Simulation summary

Within r²SCAN, In$_{2}$CdRbP$_{3}$ (No. 194) is found to have a net moment of 0.00 μB/formula unit. WVN$_{3}$ (No. 186) was studied in r²SCAN, where its total spin moment equals 0.00 μB/formula unit. Within r²SCAN, Ru$_{2}$Ac$_{3}$LiO$_{9}$ (No. 164) is found to have a total spin moment of 4.00 μB/formula unit. W$_{2}$RbO$_{6}$ (No. 51) was studied in r²SCAN, where its M$_{tot}$ equals 0.00 μB per formula unit. Within HSE, Fe$_{3}$Pt$_{2}$Si$_{2}$ (No. 12) (remark: doubtful: it relaxed to a cell whose proportions differ from the given one's by over 8%; another spin order may be lower) is found to have a magnetic moment per formula unit of 9.20 μB. IrNiKF$_{6}$ (No. 74) was studied in r2SCAN+U, where its total spin moment equals 0.00 μB per formula unit. Within r²SCAN, Hg$_{2}$SrO$_{2}$Cl$_{2}$ (No. 14) is found to have a net moment per formula unit of 0.00 μB. Within r²SCAN, CuIn2Si2N5 (Pbcn) is found to have a magnetic moment of 0.00 μB/formula unit. KBiMnO4 (Pna21) was studied in r²SCAN (remark: another spin order may be lower), where its magnetic moment equals 3.00 μB/formula unit. Within r2SCAN+rVV10, SnPdTe$_{2}$ (No. 122) is found to have a net magnetic moment of 0.00 μB/formula unit. Ni$_{2}$TbB$_{5}$C (No. 44) was studied in r²SCAN (remark: 4f moments left out), where its total magnetic moment equals 0.00 μB/formula unit. Within r²SCAN, Ir$_{3}$TbB$_{2}$ (No. 191) (remark: 4f moments left out) is found to have a magnetic moment of 0.00 μB/formula unit. Al$_{3}$RhCo$_{2}$ (No. 123) was studied in r²SCAN, where its magnetic moment per formula unit equals 0.00 μB. Within r2SCAN+U, Ba$_{11}$Fe$_{6}$O$_{40}$As$_{8}$ (No. 12) is found to have a magnetic moment of 0.00 μB/formula unit. InBa$_{2}$BSe$_{5}$ (No. 26) was studied in GGA-PBE, where its magnetic moment equals 0.00 μB per formula unit. Within r²SCAN, Ag2Ga2TeS3 (C2) is found to have a total magnetic moment of 0.00 μB/formula unit. NiCa$_{2}$TeO$_{6}$ (No. 14) was studied in r2SCAN+U, where its total magnetic moment equals 0.00 μB/formula unit. Mg$_{3}$AgSe$_{4}$ (No. 121) was studied in r2SCAN+rVV10 (remark: the magnetic order is undecided), where its total spin moment per formula unit equals 0.73 μB. Within r2SCAN+U+rVV10, CrHgCl$_{3}$ (No. 148) is found to have a M$_{tot}$ of 3.01 μB per formula unit. Ti$_{7}$F$_{27}$ (No. 1) was studied in r2SCAN+U+rVV10 (remark: the magnetic order is undecided), where its net magnetic moment equals 1.00 μB/formula unit. Fe4Al3Ge (P4/mmm) was studied in DFT-LDA (remark: other calculations of this phase find no net moment), where its total magnetic moment equals 1.18 μB per formula unit. Within r²SCAN, MnKS$_{2}$ (No. 12) is found to have a total magnetic moment of 0.00 μB per formula unit. ThFeI (No. 164) was studied in r2SCAN+rVV10, where its magnetic moment equals 1.11 μB/formula unit. Mo(PO4)N (P4/n, #85) was studied in r2SCAN+rVV10, where its magnetic moment equals 0.00 μB per formula unit. Within r²SCAN, Sn$_{4}$Mg$_{4}$Ca$_{3}$ (No. 71) is found to have a M$_{tot}$ of 0.00 μB per formula unit. Nb$_{3}$N$_{2}$ (No. 71) was studied in HSE, where its net moment per formula unit equals 0.00 μB. Within r²SCAN, YFe2Si2 (I4/mmm) is found to have a total magnetic moment of 5.02 μB/formula unit. Within r²SCAN, AlFeLa$_{2}$O$_{6}$ (No. 123) (remark: doubtful; another spin order may be lower) is found to have a total spin moment of 2.48 μB/formula unit. Within r2SCAN+rVV10, kesterite SnCdAg$_{2}$Se$_{4}$ is found to have a M$_{tot}$ of 0.00 μB per formula unit. Within r²SCAN, Ni$_{5}$Sc$_{2}$Y$_{3}$Sb$_{5}$ (No. 44) is found to have a total spin moment of 0.00 μB per formula unit. Within GGA-PBEsol, FeRu (No. 65) (remark: another spin order may be lower) is found to have a total magnetic moment of 3.25 μB per formula unit. Within GGA-PBE, Zn$_{2}$Zr$_{3}$ (No. 136) is found to have a M$_{tot}$ of 0.00 μB per formula unit.